At the r2SCAN level, monoclinic YRhAs [P21/m] shows a theoretical band-gap energy of 0.00 eV.
At the r²SCAN+rVV10 level, tetragonal BaPdAl [P4/nmm] shows a stiffness matrix element C11 of 58.7 GPa, a stiffness matrix element C12 of 19.4 GPa, a stiffness matrix element C13 of 12.8 GPa, a stiffness matrix element C33 of 12.8 GPa, a stiffness matrix element C44 of 13.2 GPa and a stiffness matrix element C66 of 9.2 GPa.
According to HSE06, tetragonal NbCu2Al [P4mm] has a theoretical band-gap energy of 0.00 eV.
According to HSE06, tetragonal Ag2AuPSe4 [I-4] has a theoretical band-gap energy of 0.84 eV.
According to r2SCAN, monoclinic Cr2Pd3Pt5 [Pm] (alternating spin-up and spin-down (001) planes) has a mean density of states in a window of roughly ±0.2 eV centred on EF of 1.129 states/eV per atom, a maximum atom-resolved spin moment of 3.281 μ_B and a total energy with respect to the ferromagnetically initialized calculation of -142.5 meV per Cr atom.
According to r²SCAN+rVV10, Pm-3m LaB6(111) on I4/m Ba2CaWO6(101) has a minimum interfacial distance of 2.49 Å and a dipole potential step across the interface of 3.29 eV.
According to r2SCAN, orthorhombic Mg2CoRuGe2 [Ibam] has an absolute value of eQV_zz/h at the cobalt nucleus of 24.6 MHz, a highest-frequency Co NQR line of 5.27 MHz, a Vzz at the Ru nucleus of 7.52 ×10²¹ V/m², a quadrupole asymmetry parameter for ruthenium of 0.78, an absolute value of eQV_zz/h at the ruthenium nucleus of 83.7 MHz and a highest-frequency Ru NQR line of 23.0 MHz.
At the r2SCAN level, trigonal La3PdGa5O14 [P321] (remark: signs depend on the cell's orientation) shows a frequency-doubling coefficient d11 of -3.66 pm/V.
According to r²SCAN+rVV10, K2Zr(C2O4)3·2H2O [C2/c] has a formation energy from the elements of -1.61 eV per atom.
According to r2SCAN, tetragonal AlNbO4 [I41md] has a volume per atom of 10.3 Å³ per atom.
At the r2SCAN level, monoclinic YNi2Sn2 [C2/m] shows a density of states at the Fermi level with spin-orbit coupling of 0.65 per eV per atom.
According to r2SCAN, orthorhombic BiNpPuO2 [Cmcm] has a theoretical band-gap energy of 0.00 eV.
According to HSE06 with spin-orbit coupling where it matters, at 300 K, monoclinic Sr2Mg(BO3)2 [C2/m] has a HSE06 electron DOS mass of 0.58 m_0.
According to PET-OMAD-S (machine-learned potential), In4BP5 [R3m] has a formation energy from the elements of 0.01 eV per atom.
At the r²SCAN+rVV10 shifted to the HSE06 gap level, tetragonal BaAg2Pa2S7 [I4/mmm] shows an ordinary refractive index at 589 nm of 3.54 and a RI at 589 nm (along c) of 3.96.
At the r2SCAN level, monoclinic In4AlGaN6 [Pm] shows a hole effective mass mh* harmonically averaged over directions of 0.206 m_0, a highest Γ-point phonon frequency of the simulation cell of 682.6 cm⁻¹ and an enthalpy of mixing ΔH_mix from the Pm end members In2GaN3 and In2AlN3 of 0.945 meV atom⁻¹.
According to r²SCAN+U, tetragonal CoMn2O4 [I41/amd] has a basal-plane hole effective mass of 6.2 m_0 and a hole effective mass along the c axis of 2.0 m_0.
According to r2SCAN, monoclinic MgGa6Al2 [C2/c] has a Vzz at the Mg nucleus of -0.50 ×10²¹ V/m², a quadrupole asymmetry parameter for magnesium of 0.74, an absolute value of eQV_zz/h at the magnesium nucleus of 2.42 MHz, a highest-frequency Mg NQR line of 0.667 MHz, a Vzz at the Al nucleus of -2.21 ×10²¹ V/m² and a quadrupole asymmetry parameter for aluminum of 0.43.
According to r2SCAN, Sr3Ge2N2 [P21/m] has a stiffness matrix element C11 of 102 GPa, a stiffness matrix element C12 of 26.1 GPa, a stiffness matrix element C13 of 32.8 GPa, a stiffness matrix element C22 of 109 GPa, a stiffness matrix element C23 of 25.2 GPa and a stiffness matrix element C33 of 118 GPa.
At the HSE06 level, a (011)-oriented surface of orthorhombic AgAlTeS [I212121] (Ag termination above Te, from the bulk band edges) shows a surface IP of 5.73 eV.
According to r²SCAN+U, triclinic LiFe(SO4)F [P-1] has a bulk modulus of 72 GPa.
According to r2SCAN, orthorhombic LaPd3In6 [Pmmn] has a volume per atom of 22.1 Å³ per atom.
According to r2SCAN, Ag2HgGeS4 [Pc] has a peak electromechanical coupling k² of the shear thickness mode of 6.7 %, a highest transverse thin-film piezoelectric coefficient e31,f of 0.61 C/m2 and a maximum harvesting FOM (e31,f)²/(ε_0ε_r) of 3.2 GPa.
At the HSE06 level, a (010)-oriented surface of monoclinic Sc2Te3 [P21/m] (t_film = 6.1 Å) shows a theoretical band-gap energy of 1.47 eV.
According to r2SCAN, hexagonal ScCu3Zn2 [P63/mmc] has a volume per atom of 14.2 Å³ per atom.
At the r2SCAN level, ZrNi6Sn [P4/mmm] shows an imaginary dielectric function ε2 (interband only) at 0.5 eV of 12, an imaginary dielectric function ε2 (interband only) at 0.75 eV of 45, an imaginary dielectric function ε2 (interband only) at 1 eV of 73, an imaginary dielectric function ε2 (interband only) at 1.25 eV of 50, an imaginary dielectric function ε2 (interband only) at 1.5 eV of 45 and an imaginary dielectric function ε2 (interband only) at 2 eV of 22.
According to r²SCAN+rVV10, melt-quenched amorphous Zr0.36Hf0.35La0.29O1.86 (remark: a learned potential made the glass) has a specific heat capacity in the harmonic approximation at 500 K of 0.391 kJ/(kg K) and a specific heat capacity in the harmonic approximation at 600 K of 0.402 kJ/(kg K).
According to PET-MAD-S 1.6 (machine-learned potential), Ag2ZnSiO4 [Pc] (+1% uniaxial strain along [001]) has a lowest q = 0 optical phonon frequency ν_opt (minus sign if imaginary) of 39.99 cm⁻¹.
Experimentally, FeNi3 (Pm-3m) has a saturation magnetisation of 1.265 T (300 K). According to r²SCAN with spin–orbit coupling, orthorhombic FeNi3 [Pmmn] has a spin contribution to the magnetization of 1.37 T.
At the r²SCAN+rVV10 level, olivine-type Mg2SiS4 [Pnma] shows a calculated density of 2.46 g/cm^3, a decomposition energy (negative if stable) of -46 meV atom⁻¹ and a cohesive energy (E_coh) of 4.30 eV per atom.
At the r2SCAN level, orthorhombic TiIrGe [Pnma] shows a number of electrons in occupied 3d states per Ti atom of 2.9, an occupied Ti 3d band centre relative to EF of -2.10 eV, a number of electrons in occupied 5d states per Ir atom of 8.1, an occupied Ir 5d band centre relative to EF of -3.54 eV, a number of electrons in occupied 4s states per Ge atom of 1.4 and an occupied Ge 4s band centre relative to EF of -10.11 eV.
At the r2SCAN level, monoclinic Sr2CaReO6 [P21/c] shows an intraband plasma frequency of 0.35 eV, an RMS Fermi velocity of 0.87 ×10⁵ m/s, an interconnect figure of merit ρλ of 411 ×10⁻¹⁶ Ω m², a min. plasma freq. of 0.27 eV, an ωp,max of 0.39 eV and a resistivity–mean free path product along the best axis of 323 ×10⁻¹⁶ Ω m².